First-principles data

HSE12s predicts that Ni2IrLa [R3m] has a mean density of states in a window of roughly ±0.4 eV centred on EF of 0.457 states/eV per atom.

r2SCAN+U gives Ni2MnSbO6 [P1] a magnetization of 0.44 T.

r2SCAN predicts that V6WPd [I4/mmm] has a mean density of states in a window of roughly ±0.2 eV centred on EF of 0.767 states/eV per atom, a polycrystalline shear modulus in the Voigt-Reuss-Hill approximation of 82.71 GPa, a Young's modulus E in the Hill approximation of 220.3 GPa, an elastic stiffness constant C11 of 327.5 GPa, an elastic stiffness constant C12 of 174.3 GPa and an elastic stiffness constant C13 of 154.9 GPa.

r2SCAN+rVV10 predicts that the (001) surface of PbSe [Cmcm] (ending in PbSe over PbSe) has a displacement of surface lead atoms away from the middle of the slab of -0.14 Å and a displacement of surface selenium atoms away from the middle of the slab of -0.05 Å.

r2SCAN predicts that the (01-12) surface plane of AuLaO2 [R-3m] has a surface ionization potential of 4.8 eV.

r2SCAN+rVV10 gives Y3CoBi [P21/m] a density of states at the Fermi level with spin-orbit coupling of 0.74 per eV per atom.

r2SCAN+D3(BJ) gives Bi substituting for Se (site 2 of 2) in NbSe2 [P63/mmc] (1 in 32) (remark: doubtful: the cells may differ in a second way, such as a distortion that only some of them made, so their differences needn't come from the stated change) a mean density of states in a window of roughly ±0.4 eV centred on EF of 0.595 states/eV per atom.

r2SCAN gives wolframite indium tantalate a phonon free energy Fph(50 K) of 68 meV atom⁻¹, a phonon free energy Fph(100 K) of 66 meV atom⁻¹, a phonon free energy Fph(200 K) of 57 meV atom⁻¹, a phonon free energy Fph(298 K) of 41 meV atom⁻¹, a phonon free energy Fph(600 K) of -45 meV atom⁻¹ and a phonon free energy Fph(1000 K) of -214 meV atom⁻¹.

r2SCAN gives a Rh substitutional on Si (Rh_Si) in a-SiN1.333 (site-averaged, EF at VBM, μ from fcc Rh and elemental Si) (remark: the same calculation in HSE06 failed its lab check in oxides; a learned potential made the glass) a ΔHf of the defect, charge state +1 of 4.95 eV, a ΔHf of the defect, charge state 0 of 5.17 eV, a ΔHf of the defect, charge state -1 of 6.14 eV, a ΔHf of the defect, charge state -2 of 7.82 eV and a ΔHf of the defect, charge state -3 of 10.17 eV.

r2SCAN predicts that Pd4ZnAl3 [R-3m] has a shear modulus G of 52.2 GPa, a tensile modulus of 142 GPa, a Poisson's ratio ν of 0.36, a mass density of 8.40 g/cc, a bulk modulus of 167 GPa and an elastic anisotropy index Aᵁ of 2.4.

r2SCAN+rVV10 gives magnesium tetrahydroaluminate [P-3m1] a formation energy relative to the convex hull of 56 meV atom⁻¹, a cohesive energy per atom of 2.62 eV/atom and a mass density of 1.07 g/cc. Experiment gives it a density of 1.1 g/cm³.

r2SCAN+rVV10 predicts that MoCu2Se4 [P-42m] has a lattice constant a of 5.507 Å, a unit-cell parameter c of 5.485 Å, a mass density of 5.381 g/cc, a ⟨dNN⟩ of 2.375 Å and an avg. interlayer spacing of 5.485 Å.